DFT results

With r²SCAN, we obtain for YCu2Al3 (P6/mmm) (+3% shear strain between [0001] and [11-20]) a lowest optical phonon at the zone centre (negative if imaginary) of 124.8 cm⁻¹.
Calculations on a substitutional cobalt impurity at the zinc site in CuZn$_2$AlTe$_4$ (I$\bar{4}$2m, tetragonal) with r²SCAN+rVV10 with HSE06 band edges yield an emission width at 300 K (hole capture at charge -1) of 0.20 eV.
With r²SCAN+rVV10 shifted to the HSE06 gap, we obtain for C$_{12}$H$_{28}$N$_4$O$_2$P$_2$ (P$\bar{1}$, triclinic) an onset of direct absorption at 1 per μm of 4.14 eV, a theoretical onset above band gap of 0.13 eV, an onset of direct absorption at 10 per μm of 5.17 eV, a direct absorption at 589 nm of 0.00 per μm and an efficiency of an ideal solar cell 0.5 μm thick by direct absorption of 0.0 %.
With HSE06+D3(BJ), we obtain for SO$_2$ (C2/c, monoclinic) (remark: doubtful: it relaxed to a cell whose proportions differ from the given one's by over 8%) a lowest optical phonon at the zone centre (negative if imaginary) of -189.5 cm⁻¹.
Calculations on CsCd(NO$_2$)$_3$ (R3, rhombohedral) with r²SCAN yield a vibrational free energy (50 K) of 81 meV/atom, a vibrational free energy (100 K) of 78 meV/atom, a vibrational free energy (200 K) of 61 meV/atom, a vibrational free energy (298 K) of 37 meV/atom, a vibrational free energy (600 K) of -71 meV/atom and a vibrational free energy (1000 K) of -265 meV/atom.
With r²SCAN+rVV10, we obtain for Y$_4$Te$_5$Se (C2/m, monoclinic) a states at the Fermi level per eV per atom of its element (Y 4d) of 0.053, a states at the Fermi level per eV per atom of its element (Te 5s) of 0.00, a states at the Fermi level per eV per atom of its element (Te 5p) of 0.071 and a states at the Fermi level per eV per atom of its element (Se 4p) of 0.006.
Calculations on Rb$_3$AsCl$_6$ (P2$_1$/c, monoclinic) with r²SCAN+rVV10 shifted to the HSE06 gap yield a refractive index at 589 nm (nearly perpendicular to the bc plane) of 1.86, a refractive index at 589 nm (at 3° from c) of 1.86 and a refractive index at 589 nm (along b) of 1.87.
Calculations on trigonal dititanium oxide (01$\bar{1}$1)/tetragonal MgAs$_4$ (100), coincidence cell 2 with r²SCAN+rVV10 (remark: this method failed a lab check: work of separation) yield a work of separation of 1.93 J/m².
With r²SCAN, we obtain for Li$_3$DyY$_2$S$_6$ (C2/m, monoclinic) a distance to the next valence band of 0.07 eV.
Calculations on Hf$_4$Co$_2$In$_3$Ga$_2$ (P2/m, monoclinic) with r²SCAN yield a mean Bader charge (Hf) of 1.35 e, a mean Bader charge (Co) of -1.31 e, a mean Bader charge (In) of -0.45 e and a mean Bader charge (Ga) of -0.72 e.
With r²SCAN, from the optical spectrum, we obtain for Sr2VWO6 (P4/mmm) a plasma energy of the free electrons of 2.83 eV.
Calculations on LiAgCuCl$_4$ (Imma, orthorhombic) with r²SCAN shifted to the HSE06 gap yield a refractive index at 589 nm (along a) of 2.64, a refractive index at 589 nm (along b) of 2.30 and a refractive index at 589 nm (along c) of 2.53.
Calculations on Y$_2$Zr$_3$Ni$_2$ (C2/m, monoclinic) with r²SCAN yield an elastic constant (C44) of 36.6 GPa, an elastic constant (C55) of 21.9 GPa, an elastic constant (C66) of 39.6 GPa, an elastic constant (C15) of -5.1 GPa, an elastic constant (C25) of -8.6 GPa and an elastic constant (C35) of -10.9 GPa.
With r²SCAN, we obtain for Sr$_2$Zn$_{17}$ (R$\bar{3}$m, rhombohedral) a states at the Fermi level of 0.32 per eV per atom.
Calculations on BiMnSiO5 (C2/c) with r²SCAN yield a largest atomic moment of 3.17 μB, a magnetisation of 0.00 T and a lead of parallel spins over the best other order of -4.5 meV per magnetic atom.
Calculations on La$_5$MgIn$_4$ (P4/mmm, tetragonal) with r²SCAN yield a resistivity times mean free path along worst axis of 47.2 ×10⁻¹⁶ Ω m² and a spin polarisation of current of 4 %.
Calculations on Y$_2$Ir$_5$Zn$_5$ (Pmmm, orthorhombic) with r²SCAN yield a reflectance (450 nm) of 54 %, a reflectance (550 nm) of 58 %, a reflectance (633 nm) of 62 % and a reflectance (650 nm) of 62 %.
Calculations on ZrTi$_2$Mo$_{18}$Se$_{24}$ (P$\bar{1}$, triclinic) with r²SCAN yield a net magnetic moment of 0.00 μB per atom.
Calculations on a nitrogen-site vacancy in InGa$_2$N$_3$ (Cmc2$_1$, orthorhombic) (Wyckoff position 4a (0, 0.19, 0.59)) with DD-RSH-CAM (remark: further charges may be stable) yield a transition level above valence band (+3/+1) of 0.57 eV, a transition level below conduction band (+3/+1) of 1.86 eV, a transition level above valence band (+1/0) of 2.41 eV and a transition level below conduction band (+1/0) of 0.02 eV.
With r²SCAN, we obtain for Sr$_2$BN$_2$Cl (Pnma, orthorhombic) a shear modulus of 20 GPa and a Young's modulus of 54 GPa.
Calculations on V$_6$ZnAl (Amm2, orthorhombic) with r²SCAN yield a net magnetic moment of 0.00 μB per atom.
Calculations on MgAgSn (F-43m) with r²SCAN yield a shear modulus of 25.0 GPa, a Young's modulus of 66.4 GPa, a Poisson ratio of 0.33, a density of 6.13 g/cm³, a hydrostatic bulk modulus of 64.5 GPa and a universal anisotropy index of 0.30.
With r²SCAN+rVV10, we obtain for K6H2I3Cl (C2/m) a quadrupole coupling size (Cl) of 3.56 MHz and a highest NQR line (Cl) of 1.78 MHz.
With r²SCAN, we obtain for Ir2ZrGa (I4/mmm) a unscreened plasma energy of free electrons of 5.49 eV, a least unscreened plasma energy over polarisations of 2.43 eV, a lowest plasmon of 15.33 eV, a sunlight absorbed by an opaque piece of 44 %, a daylight through a 10 nm film of 21 % and a width of hyperbolic range of 1.29 eV.
With r²SCAN, we obtain for CuPtF6 (Cc) (at 600 K) a lattice thermal conductivity of 1.7 W/(m K), an isotopically pure lattice thermal conductivity of 1.7 W/(m K), a lattice thermal conductivity in 100 nm grains of 1.5 W/(m K), a lattice thermal diffusivity of 0.51 mm²/s, an isochoric heat capacity of 3.28 MJ/(m³ K) and a heat capacity weighted anharmonic linewidth percent of frequency of 7.1.
With HSE06+SOC, we obtain for IrSiTe (P21/c) a undoped conductivity over relaxation time (900 K) of 0.0018 ×10¹⁸ per Ω m s.
With r²SCAN, we obtain for the (0001) facet of YZnPO (R$\bar{3}$m, rhombohedral) (terminated by Zn over P, from the bulk band edges) a surface ionization energy of 4.40 eV.
Calculations on SrCa$_3$Hf$_4$O$_{12}$ (Pm, monoclinic) with r²SCAN yield an energy above hull of 8 meV/atom, a cohesive energy of 7.02 eV/atom, a density of 7.14 g/cm³ and a formation energy with spin-orbit coupling of -3.643 eV/atom.
With r²SCAN+U, we obtain for Ni$_2$Co$_3$Te$_3$O$_{16}$ (Cm, monoclinic) an elastic constant (C11) of 253 GPa, an elastic constant (C12) of 78.1 GPa, an elastic constant (C13) of 59.5 GPa, an elastic constant (C22) of 289 GPa, an elastic constant (C23) of 63.2 GPa and an elastic constant (C33) of 130 GPa.
With r²SCAN, we obtain for PrAuIn (P$\bar{6}$2m, hexagonal) a plasma energy of 3.1 eV, a root mean square Fermi speed of 0.43 ×10⁶ m/s, a coupling weighted logarithmic mean phonon energy of 8.3 meV, a coupling weighted root mean square phonon energy of 10 meV, a lambda times mean square phonon energy of 37 meV² and a phonon energy below which half of lambda lies of 8.9 meV.
Calculations on a copper antisite on the calcium site in CaCuAs (P6$_3$/mmc, hexagonal) with DD-RSH-CAM yield a transition level above valence band (0/-1) of 0.00 eV and a transition level below conduction band (0/-1) of 0.62 eV.
Calculations on Zr$_3$Ni$_4$Ge$_2$Si$_2$ (Immm, orthorhombic) (+3% biaxial strain in (010), no Poisson relaxation) with PET-OMat-S (machine-learned potential) yield an energy relative to the unstrained cell of 28.18 meV/atom and a mean in-plane stress, positive in tension of 9.541 GPa.